Computed values

Crystal & Symmetry & Case & Theory & Remark & Result \\
\hline
orthorhombic Rh3PtAl4 & Pmmm, No. 47 & at 3 GPa & WC & - & density of states N(E) averaged over approximately E_F ± 0.2 eV 0.271 states/eV per atom \\
cubic ScHfIrRh & F-43m, No. 216 & Ru on the Rh site, 1 in 8 & PBEsol & - & substitution energy E_sub 0.38 eV \\
trigonal MgNi2Ga2 & P-3m1, No. 164 & - & r2SCAN & - & C11 179 GPa; C12 65.2 GPa; C13 66.1 GPa; C33 302 GPa; C44 37.2 GPa; C14 0.3 GPa \\
monoclinic Pt2SnS6 & C2/m, No. 12 & Cr on the Sn site, in the growth that favours it most & r2SCAN+rVV10 with HSE06 band edges & further charges may be stable & energy of defect formation with the Fermi level at the gap centre 0.46 eV \\
trirutile Bi2MgO6 & - & - & r2SCAN+U+rVV10 & - & density 7.88 g/cm^3; energy above the convex hull of competing phases 3 meV/atom \\
tetragonal ThIrSi3 (100) surface & I4mm, No. 107 & 6.4 Å film & r2SCAN & - & density of states N(E) averaged over approximately E_F ± 0.2 eV 0.529 states/eV per atom \\
orthorhombic NaCdPO4 & Pnma, No. 62 & at 600 K & r2SCAN & - & lattice thermal conductivity κ_L of an individual 100 nm crystallite along the a axis 1.2 W/m-K; grain-interior phonon thermal conductivity parallel to b at 100 nm grain size 1.7 W/m-K; κ_L along c in a single 100 nm grain 1.4 W/m-K \\
orthorhombic ScPdAl2 & Cmcm, No. 63 & - & r2SCAN & - & reflectivity for light of wavelength 450 nm 49 %; reflectivity for light of wavelength 550 nm 55 %; reflectivity for light of wavelength 633 nm 56 %; reflectivity for light of wavelength 650 nm 57 % \\
tetragonal MgTa2O6 & P42/mnm, No. 136 & - & r2SCAN & - & energy above the convex hull 6 meV/atom; cohesive energy of the solid 6.99 eV atom⁻¹; density 7.81 g/cm^3; SOC-corrected formation energy -3.131 eV atom⁻¹ \\
monoclinic PdPtF6 & P21/c, No. 14 & - & r2SCAN & - & C11 53.5 GPa; C12 45.1 GPa; C13 6.3 GPa; C22 74.0 GPa; C23 7.3 GPa; C33 122 GPa \\
triclinic Cs4TcSiS6 & P1, No. 1 & - & HSE06 & - & calculated bandgap energy 1.99 eV \\
triclinic Be2SnPbPAs3 & P1, No. 1 & - & optB88-vdW & doubtful: the gap is so narrow that the bands may be crossed or inverted & calculated bandgap energy 0.10 eV \\
monoclinic Cs6HgBr5 & C2/m, No. 12 & - & HSE06 & - & calculated minimum vertical gap between the valence and conduction bands 0.66 eV; calculated band gap including spin-orbit coupling 0.71 eV \\
Hf5Si3/Si(111), with interfacial Bi & - & - & r2SCAN with HSE06 band edges & this method failed its lab check & Schottky barrier height for electrons 0.46 eV; Schottky barrier height for holes 0.66 eV \\
Ti3VMn2 & P4/mmm & - & r2SCAN & - & absolute value of eQV_zz/h at the manganese nucleus 11.4 MHz; max. NQR freq. (Mn) 3.43 MHz \\
monoclinic CaMg8Al4 & C2/m, No. 12 & neutral Ca self-interstitial, 26-atom cell, from the pure elements & MS-B86bl & doubtful: it includes the strain energy of another functional's geometry & energy of formation 2.44 eV \\